r²SCAN run on orthorhombic IrSbS (space group Pca21, orthorhombic), (0 1 0) slab, top layer S, then Ir finished: outward relaxation of surface S atoms relative to the slab center = -0.09 Å
HSE run on orthorhombic Li2HgRhF8 (space group Cmmm, orthorhombic) finished: calculated min. direct gap = 2.03 eV
r²SCAN run on orthorhombic Y6Ag5In (space group Cmmm, orthorhombic) finished: first-neighbor distance r(Y–Ag) = 3.12 Å, first-neighbor distance r(Y–In) = 3.20 Å
r²SCAN run on orthorhombic TiNbPt2 (space group Cmmm, orthorhombic) (remark: metallic, and in good metals electrons carry most of the heat) finished: bulk-to-shear modulus ratio = 2.10, longitudinal acoustic velocity = 5.15 km s⁻¹, transverse sound velocity = 2.78 km s⁻¹, average speed of sound = 3.10 km s⁻¹, Debye temperature θD = 368 K, κ_min = 0.95 W/m·K
r²SCAN run on orthorhombic SrYAuSe2S (space group Cmcm, orthorhombic) finished: E above hull = 73 meV/atom, cohesive energy (E_coh) = 4.62 eV/atom, mass per unit volume = 6.40 g cm⁻³, spin-orbit-corrected formation energy per atom = -1.724 eV/atom
r²SCAN run on tetragonal Sr2CaPt4In3 (space group P-4m2, tetragonal) finished: ρλ along the worst axis = 21.3 ×10⁻¹⁶ Ω m²
r²SCAN run on monoclinic In3AlN4 (space group Cm, monoclinic), N 1s core level, reference: TiN, in space group 225 finished: binding energy relative to the valence band maximum = 395.24 eV, core-level shift = -1.93 eV, initial-state contribution to the binding energy shift = -2.40 eV, final-state screening contribution to the chemical shift = 0.47 eV
B1WC run on orthorhombic MgCdZn2O4 (space group Pmm2, orthorhombic) finished: calculated lowest direct bandgap = 1.998 eV
r²SCAN run on cubic Mg2PdAu (space group Fm-3m, cubic) finished: interband imaginary permittivity ε″ at 3 eV = 6.0, interband imaginary permittivity ε″ at 5 eV = 2.7
HSE06 + SOC run on cubic ZnO2, holes finished: absolute Seebeck coefficient S(T = 900 K) at doping level N = 1e+18 cm⁻³ = 783 μV K⁻¹, absolute Seebeck coefficient S(T = 900 K) at doping level N = 1e+19 cm⁻³ = 585 μV K⁻¹, absolute Seebeck coefficient S(T = 900 K) at doping level N = 1e+20 cm⁻³ = 388 μV K⁻¹, absolute Seebeck coefficient S(T = 900 K) at doping level N = 1e+21 cm⁻³ = 203 μV K⁻¹
r²SCAN run on La2ScInO6 (space group P21/c) finished: vib. free energy (50 K) = 55 meV/atom, vib. free energy (100 K) = 53 meV/atom, vib. free energy (200 K) = 42 meV/atom, vib. free energy (298 K) = 23 meV/atom, vib. free energy (600 K) = -75 meV/atom, vib. free energy (1000 K) = -262 meV/atom
r²SCAN+rVV10 run on Fm-3m ScSb(100) on Fd-3m ZrW2(100) finished: work of separation W_sep = 2.55 J/m², shortest film–substrate distance = 2.64 Å, contact potential difference Φ(ScSb) − Φ(ZrW2) = 0.12 eV
r²SCAN run on Ca7BeMo8O32 (space group P1) finished: magnetization M = 0.00 μ_B/atom
r²SCAN+rVV10 run on tetragonal Tl3Re2NBr10 (space group I4/mmm, tetragonal) finished: electron density-of-states effective mass = 4.6 mₑ, effective density of states for electrons at T = 300 K = 2.5e+20 cm^-3, E(next same-spin CB) − E(lowest CB) = 0.00 eV, hole effective mass mh* = 5.1 mₑ, density-of-states mass md* for holes = 5.2 mₑ, effective density of states in the valence band at 300 K = 3e+20 cm^-3
r²SCAN run on monoclinic Ca3Mg7Ir4 (space group C2/m, monoclinic), 193Ir Mössbauer spectrum finished: mean isomer shift δ with respect to metallic iridium = 1.50 mm/s
r²SCAN run on orthorhombic Hf6ZnC4 (space group Cmcm, orthorhombic) finished: hafnium 5d occupation number per atom = 2.9, zinc 3d occupation number per atom = 9.9, occupied Zn 3d band center relative to the Fermi level = -7.33 eV, carbon 2p occupation number per atom = 3.4, occupied C 2p band center relative to the Fermi level = -3.16 eV